Calculated properties

YPd2Ga3 (space group Cmcm) by r2SCAN meta-GGA → principal component of the electric field gradient at the yttrium site -2.54 ×10²¹ V/m², Y quadrupolar asymmetry parameter ηQ 0.45, principal component of the electric field gradient at the palladium site -3.38 ×10²¹ V/m², Pd quadrupolar asymmetry parameter ηQ 0.57, magnitude of the Pd quadrupole coupling constant 53.9 MHz, highest nuclear quadrupole resonance frequency of palladium 15.3 MHz
quadruple perovskite TmCu3Mn4O12 by r2SCAN+U → principal component of the electric field gradient at the thulium site 0.00 ×10²¹ V/m², principal component of the electric field gradient at the copper site -8.98 ×10²¹ V/m², Cu quadrupolar asymmetry parameter ηQ 0.33, magnitude of the Cu quadrupole coupling constant 47.8 MHz, highest nuclear quadrupole resonance frequency of copper 24.3 MHz, principal component of the electric field gradient at the manganese site -1.42 ×10²¹ V/m²
KBOC (space group R3m) by r2SCAN meta-GGA → principal component of the electric field gradient at the potassium site 1.67 ×10²¹ V/m², K quadrupolar asymmetry parameter ηQ 0.19, magnitude of the K quadrupole coupling constant 2.44 MHz, highest nuclear quadrupole resonance frequency of potassium 1.23 MHz, principal component of the electric field gradient at the chlorine site -1.36 ×10²¹ V/m², Cl quadrupolar asymmetry parameter ηQ 0.00
Na3B5O8S (space group P21/c) by r2SCAN meta-GGA → principal component of the electric field gradient at the sulfur site 9.60 ×10²¹ V/m², S quadrupolar asymmetry parameter ηQ 0.76, magnitude of the S quadrupole coupling constant 16.1 MHz, highest nuclear quadrupole resonance frequency of sulfur 8.79 MHz